At the DFT-r2SCAN level, Al4 Ir1 Si2 Y1 (P4/mmm, No. 123) shows a ΔH_f of -0.6 eV per atom.
According to r2SCAN+rVV10, V2WS6 (C2/m) has a ΔH_f of -0.9 eV per atom.
According to r2SCAN+rVV10, Ag2ZrCl6 (R-3) has a ΔH_f of -1.5 eV per atom.
At the SOGGA11 level, Al3 Ga4 P3 Sb4 (R3m, No. 160) shows a ΔH_f of -0.2 eV per atom.
At the HSEsol level, ordered Hg0.25Zn0.75Se (Pmn21, No. 31) shows a ΔH_f of -0.7 eV per atom.
According to DFT-PBEsol, ScFeAl (Imma) has a ΔH_f of -0.4 eV per atom.
According to BEEF-vdW, Lu1 Na1 Te2 (P63/mmc, No. 194) has a ΔH_f of -1.2 eV per atom.
According to DFT-r2SCAN, Ba2 Ca1 Cl6 (P-62m, No. 189) has a ΔH_f of -2.9 eV per atom.